Formula; Symmetry; Theory; Result
CaGa₂O₄; Ama2, #40; r²SCAN; "convex hull distance ΔE_hull 53 meV/atom; cohesive energy 5.14 eV atom⁻¹; crystallographic density D_x 4.23 g/cm^3"
Bi₂O₂BrCl; P4mm, #99; r2SCAN+rVV10; "convex hull distance ΔE_hull 2 meV/atom; cohesive energy 3.66 eV atom⁻¹; crystallographic density D_x 7.94 g/cm^3; formation energy E_f calculated with spin–orbit coupling (SOC) -1.239 eV atom⁻¹"
LiBeBr₃; P2₁/m, #11; r2SCAN+rVV10; "convex hull distance ΔE_hull 45 meV/atom; cohesive energy 3.33 eV atom⁻¹; crystallographic density D_x 3.56 g/cm^3"
NiAlCr₄S₈; F4̄3m, #216; r²SCAN; "convex hull distance ΔE_hull 0.0 meV/atom; cohesive energy 4.32 eV atom⁻¹; crystallographic density D_x 3.78 g/cm^3"
Rb₂AmBr₆; C2/m, #12; r2SCAN+rVV10; "convex hull distance ΔE_hull 49 meV/atom; cohesive energy 3.18 eV atom⁻¹; crystallographic density D_x 4.79 g/cm^3; formation energy E_f calculated with spin–orbit coupling (SOC) -1.745 eV atom⁻¹"
Ag3SBr; Cmcm; r²SCAN; "convex hull distance ΔE_hull 33 meV/atom; cohesive energy 2.80 eV atom⁻¹; crystallographic density D_x 6.42 g/cm^3"
Rb₈IBr₄Cl₃; R3̄m, #166; r2SCAN+rVV10; "convex hull distance ΔE_hull 18 meV/atom; cohesive energy 3.17 eV atom⁻¹; crystallographic density D_x 3.26 g/cm^3; formation energy E_f calculated with spin–orbit coupling (SOC) -2.041 eV atom⁻¹"
C₁₂H₂₀O₂; P2₁, #4; r2SCAN+rVV10; "convex hull distance ΔE_hull 131 meV/atom; cohesive energy 4.47 eV atom⁻¹; crystallographic density D_x 1.23 g/cm^3"
CuPdF₅; P1, #1; r2SCAN+U+rVV10; "convex hull distance ΔE_hull 101 meV/atom; crystallographic density D_x 5.23 g/cm^3"
NbV₃O₈; Cm, #8; r2SCAN+U; "convex hull distance ΔE_hull 30 meV/atom; crystallographic density D_x 4.25 g/cm^3"
Cs2CaSnF6; Fm-3m; r²SCAN; "convex hull distance ΔE_hull 74 meV/atom; cohesive energy 4.35 eV atom⁻¹; crystallographic density D_x 4.51 g/cm^3; formation energy E_f calculated with spin–orbit coupling (SOC) -3.149 eV atom⁻¹"
CH3I; Pnma; r2SCAN+rVV10; "convex hull distance ΔE_hull 83 meV/atom; cohesive energy 3.34 eV atom⁻¹; crystallographic density D_x 3.14 g/cm^3; formation energy E_f calculated with spin–orbit coupling (SOC) -0.106 eV atom⁻¹"